Calculated properties

| Compound | Space group | Case | Functional | Remark | Result |
|---|---|---|---|---|---|
| Cu7Ga4 | Pmm2 | no spin | r2SCAN | - | energy of formation -0.1 eV per atom |
| Sc2IrGa8 | P4/mmm, No. 123 | - | r2SCAN | - | bulk modulus 96 GPa |
| AgCuHgSiS4 | I-4, No. 82 | - | HISS | - | volume 21 Å³ per atom |
| cubic SrZrO3(100) covered by Sr4As2O(001) | - | - | r2SCAN+rVV10 with HSE06 band edges | - | valence offset (film less substrate) 3.04 eV; conduction offset (film less substrate) -0.0591 eV |
| CaC2(001) surface | I4/mmm, No. 139 | outermost layer C, subsurface Ca, from the bulk band edges | r2SCAN | - | surface electron affinity 4.5 eV |
| Sc4As3S | Cmmm, No. 65 | - | linear response in r2SCAN | - | electron-phonon coupling λ 0.19 |
| Ti2NbGe6 | C222, No. 21 | - | r2SCAN | - | states at the Fermi level per eV per atom of its element (Ti 3d) 0.72; states at the Fermi level per eV per atom of its element (Nb 4d) 0.53; states at the Fermi level per eV per atom of its element (Ge 4s) 0.018; states at the Fermi level per eV per atom of its element (Ge 4p) 0.12 |
| Ba2Pt4Ga3Sn | P-4m2, No. 115 | - | r2SCAN | - | unscreened plasma energy of free electrons 4.22 eV; least unscreened plasma energy over polarisations 2.27 eV; lowest plasmon 11.87 eV; plasmonic quality −ε1/ε2 at 633 nm 0.69; sunlight absorbed by an opaque piece 36 %; daylight through a 10 nm film 34 % |
| NbMoIr6 | P-6m2, No. 187 | - | r2SCAN | - | theoretical band gap with spin-orbit coupling 0.00 eV |
| Ta2MoPt | P4/mmm, No. 123 | - | r2SCAN | - | absorption of a small sphere in water (400 to 700 nm) 9.8 μm²/μm³; absorption of a small sphere in water (700 to 1350 nm) 4.3 μm²/μm³ |
| CsBeUS4 | P21/m, No. 11 | - | r2SCAN+rVV10 | - | mean Bader basin volume (Cs) 36.4 Å³; mean Bader basin volume (Be) 1.9 Å³; mean Bader basin volume (U) 18.2 Å³; mean Bader basin volume (S) 28.2 Å³ |
| SrPtIn2 | Cmcm | - | r2SCAN | - | colour CIELAB (L*) 76; colour CIELAB (a*) 3; colour CIELAB (b*) -4; colour CIELAB (C*) 5 |
| Sr2Au7Bi | P-4m2, No. 115 | - | r2SCAN | - | unscreened plasma energy of free electrons 4.19 eV; least unscreened plasma energy over polarisations 3.19 eV; plasmonic quality −ε1/ε2 at 633 nm 0.61; sunlight absorbed by an opaque piece 37 %; daylight through a 10 nm film 38 %; width of hyperbolic range 0.00 eV |
| Tc(HF2)F4 | P-1, No. 2 | - | r2SCAN+rVV10 | - | volume 12 Å³ per atom |
| La2YZrP4 | P2/m, No. 10 | - | r2SCAN | - | mean Bader basin volume (La) 21.7 Å³; mean Bader basin volume (Y) 15.0 Å³; mean Bader basin volume (Zr) 14.7 Å³; mean Bader basin volume (P) 29.3 Å³ |
| MgPbZnSe3 | P3m1, No. 156 | - | PBEsol+D3(BJ) | - | energy of formation -0.6 eV per atom |
| TiVRu4Ge2 | R-3m, No. 166 | double counting: fixed, bands: r2scan, kelvin: 300 | r2SCAN+DMFT at 300 K with a fixed double counting | - | magnetic ions' share of the states at the poorer edge of the gap by DMFT, taken as 0 if there is no gap or a wide band sets it 0.00 % |
| CsKSn2O3 | R-3m, No. 166 | - | r2SCAN+rVV10 | - | quadrupole coupling size (O) 5.86 MHz; highest NQR line (O) 1.72 MHz |
| Mn4Pd5 | I4/mmm, No. 139 | - | PET-OMat-S (machine-learned potential) | not the ground state | energy of formation -0.2 eV per atom |
| VPdAu | C2/c, No. 15 | - | r2SCAN | - | log moment slope with log volume 1.81; hydrostatic bulk modulus 153 GPa |
| Zn2In | Fd-3m | - | r2SCAN | - | colour CIELAB (L*) 98; colour CIELAB (a*) 0.00; colour CIELAB (b*) 0.00; colour CIELAB (C*) 1 |
| ZrTi7N4 | Imm2, No. 44 | - | PBEsol | - | bulk modulus 212 GPa |
| ScZr2NiCu2Al3 | Amm2, No. 38 | - | r2SCAN | - | mean Bader charge (Sc) 1.55 e; mean Bader charge (Zr) 1.44 e; mean Bader charge (Ni) -2.96 e; mean Bader charge (Cu) -2.14 e; mean Bader charge (Al) 0.94 e |
| cubic PbTiO3(100) covered by WS2(0001) | - | - | r2SCAN+rVV10 with HSE06 band edges | - | valence offset (film less substrate) 0.70 eV; conduction offset (film less substrate) -0.50 eV |
| BiMg2AlO6 | R3, No. 146 | free carriers (electrons) | r2SCAN + SOC | - | Seebeck coefficient at 600 K (doping 1e+18 per cm³) -484 μV/K; Seebeck coefficient at 600 K (doping 1e+19 per cm³) -290 μV/K; Seebeck coefficient at 600 K (doping 1e+20 per cm³) -121 μV/K |
| Pd2ZrGa | Fm-3m, No. 225 | - | optB86b-vdW | - | energy of formation -0.7 eV per atom |
| YPd2Ge2 | I4/mmm, No. 139 | - | HSE06 | without LO-TO splitting | top optical phonon 264 cm⁻¹ |
| BaCaNi | C2/m, No. 12 | - | r2SCAN+rVV10 | - | quadrupole coupling size (Ca) 2.07 MHz; highest NQR line (Ca) 0.396 MHz; field gradient Vzz (Ni) 2.72 ×10²¹ V/m²; field gradient's asymmetry (Ni) 0.03; quadrupole coupling size (Ni) 10.7 MHz; highest NQR line (Ni) 5.33 MHz |
| MgV2Pd8 | C2/m | - | r2SCAN | - | nearest neighbours (V–Pd) 2.64 Å; nearest neighbours (Mg–Pd) 2.71 Å |
| Ba2CaBiO6 | R-3 | - | r2SCAN | - | Curie temperature 103 K; mean field temperature 134 K; Curie Weiss temperature 134 K; magnon bandwidth 592 meV |
| La10Ga5Br4 | I4/mcm, No. 140 | - | r2SCAN+rVV10 | - | resistivity times mean free path along worst axis 104 ×10⁻¹⁶ Ω m²; spin polarisation of current -7 % |
| post-perovskite CaSnO3 | - | free carriers (electrons) | HSE06 + SOC | - | highest power factor over relaxation time (300 K) 2.5 ×10¹⁰ W/(m K² s); highest power factor over relaxation time (600 K) 6.8 ×10¹⁰ W/(m K² s); highest power factor over relaxation time (900 K) 12 ×10¹⁰ W/(m K² s) |